K2CuNbS4 [Fddd, no. 70] / r2SCAN+rVV10 / unit cell volume: 1638 Å³ / number of atoms in the cell: 64
Hf2TeS3 [C2/m] / r2SCAN+rVV10 / unit cell volume: 604.6 Å³ / number of formula units Z: 4
Pd6GeSi2 [P-6, no. 174] / DFT-PBE / unit cell volume (Z = 1): 133.2 Å³ / volume per atom: 14.80 Å³
WMoC [P3m1] / PET-MAD-S 1.6 (machine-learned potential) / unit cell volume (3 atoms): 37.43 Å³
Cs3Li2Cl5 [Imm2, no. 44] / r2SCAN+rVV10 / unit cell volume: 569.0 Å³ / number of formula units Z: 2
Ni2MnAl [Fm-3m, no. 225] / DFT-PBE / volume of the conventional unit cell: 194.2 Å³ / number of atoms in the cell: 16 / volume per atom: 12.14 Å³
BaAgCu3S3 [Cmcm] / DFT-r2SCAN / conventional cell volume (32 atoms): 606.4 Å³
Sc2Te3 [R-3m, no. 166] / PBE+D3(BJ) / unit-cell volume (hexagonal axes): 426.2 Å³ / number of formula units Z: 3 / volume per atom: 28.42 Å³
NpGa4 [Imma, no. 74] / DFT-r2SCAN / cell volume V (Z = 4): 378.8 Å³
Hf2Zr4CoIn2 [Amm2, no. 38] / PET-OMat-S (machine-learned potential) / unit cell volume (Z = 2): 383.7 Å³
Cu3PAs [Pmm2, no. 25] / PBE+D3(BJ) / cell volume: 78.77 Å³ / number of formula units Z: 1 / volume per atom: 15.75 Å³
NiPt3Al8 [Pm-3m, no. 221] / DFT-PBEsol / unit-cell volume: 198.4 Å³ / number of formula units Z: 1